| compound | space group | theory | result |
|---|---|---|---|
| CaYbZnBiAs | Cmc2_1 | HSE06 hybrid DFT | unit cell volume (Z = 4) 541.6 Å³; volume per atom 27.08 Å³ |
| InSeO3Cl | P21/m | SevenNet-0 (machine-learned potential) | unit cell volume (12 atoms) 224.6 Å³; volume per atom 18.71 Å³ |
| Nb3Cl8 | P3m1 | r2SCAN+rVV10 | unit cell volume 244.3 Å³; number of atoms in the cell 11 |
| Mg2ZnO3 | I4/mmm | rigid-ion Morse (force field) | unit cell volume (Z = 2) 112.4 Å³ |